1. Rb2PtTe2 (space group Immm): PBEsol cell volume V (Z = 2) 341.9 Å³
2. Cr1 Cs2 O3 S1 (space group C2/m, monoclinic): PBE cell volume V 792.4 Å³, number of atoms in the cell 28
3. Ca1 Mo1 O6 Sr2 (space group Pmmn, orthorhombic): r2SCAN cell volume V (Z = 2) 284.4 Å³
4. Al4 Li1 (space group P3̄m1, trigonal): r2SCAN cell volume V 81.20 Å³, number of formula units Z 1
5. Al1 O4 P1 (space group R3̄, rhombohedral): r2SCAN+rVV10 cell volume V (hexagonal axes) 522.7 Å³, number of atoms in the cell 36, volume per atom 14.52 Å³
6. Al1 Ga2 In3 P6 (space group P3m1, trigonal): PBEsol cell volume V (12 atoms) 272.5 Å³
7. Cd1 Te1 (space group P4₂/mnm, tetragonal): r2SCAN+rVV10 cell volume V 291.3 Å³, number of atoms in the cell 8, volume per atom 36.41 Å³
8. Ca3 Ge3 Zn2 (space group Cmcm, orthorhombic): r2SCAN cell volume V (32 atoms) 686.7 Å³
9. LiInC (space group P63/mmc): PBEsol cell volume V (6 atoms) 88.17 Å³, volume per atom 14.70 Å³
10. Sc3PbB (space group Pm-3m): PBE cell volume V 102.7 Å³, number of atoms in the cell 5
11. Ag1 Au1 Cl5 Cs2 F1 (space group Fmm2, orthorhombic): r2SCAN cell volume V (40 atoms) 1128 Å³
12. gamma-ZrH: PET-OMat-S (machine-learned potential) cell volume V 52.34 Å³, number of formula units Z 2
13. Cd1 Ge2 Sn1 Te5 (space group P3m1, trigonal): optB88-vdW cell volume V (Z = 1) 277.3 Å³
14. Ba2ZnO3 (space group Immm): SevenNet-0 (machine-learned potential) cell volume V (12 atoms) 212.5 Å³
15. Mo5Se8 (space group R3m): r2SCAN+rVV10 cell volume V (hexagonal axes) 847.5 Å³, number of formula units Z 3, volume per atom 21.73 Å³
16. Ca3LaRh4Sn8 (space group Cm): PET-MAD-S 1.6 (machine-learned potential) cell volume V (Z = 2) 720.1 Å³
17. S2 Se2 Sn1 W1 (space group P6̄m2, hexagonal): rev-vdW-DF2 cell volume V 130.1 Å³, number of atoms in the cell 6, volume per atom 21.68 Å³
18. chalcopyrite AgGaS2 (space group I-42d): r2SCAN cell volume V (Z = 4) 343.8 Å³, volume per atom 21.49 Å³
19. B1 Cu1 Ti1 (space group Cmcm, orthorhombic): r2SCAN cell volume V (Z = 4) 129.5 Å³, volume per atom 10.79 Å³
20. Mg8 Pd1 Zn2 (space group C2/m, monoclinic): r2SCAN cell volume V 426.4 Å³, number of atoms in the cell 22
21. Hf1 Se4 Sn1 (space group Cmmm, orthorhombic): MACE-MPA-0 (machine-learned potential) cell volume V (Z = 2) 324.9 Å³
22. Br2 F1 La1 (space group P6₃/mmc, hexagonal): HSE06+D3 cell volume V (Z = 2) 218.9 Å³
23. Y2 Zn17 (space group R3̄m, rhombohedral): r2SCAN cell volume V (hexagonal axes, Z = 3) 880.6 Å³
24. L12 HfAl₃: r2SCAN cell volume V (Z = 1) 67.00 Å³
25. layered perovskite Sr₂TiO₄: SOGGA11 cell volume V (14 atoms) 200.4 Å³, volume per atom 14.32 Å³
26. Cd2 I2 Se1 (space group R3̄m, rhombohedral): r2SCAN+rVV10 cell volume V (hexagonal axes, Z = 3) 451.1 Å³
27. calcium-intercalated graphite (CaC₆): PBEsol cell volume V (hexagonal axes, Z = 3) 215.6 Å³
28. Sc6As4TeS (space group C2/m): r2SCAN cell volume V 499.9 Å³, number of atoms in the cell 24
29. Cu4 Ru5 Ti6 (space group I4/mmm, tetragonal): r2SCAN cell volume V (Z = 2) 414.0 Å³
30. Au1 Cd1 Cs1 Te2 (space group Cmme, orthorhombic): optB88-vdW cell volume V (20 atoms) 751.9 Å³
31. Mo3 Ti1 (space group Immm, orthorhombic): r2SCAN cell volume V (Z = 2) 124.9 Å³
32. Al1 N2 Sc1 (space group P3m1, trigonal): PBEsol cell volume V 146.9 Å³, number of atoms in the cell 12, volume per atom 12.24 Å³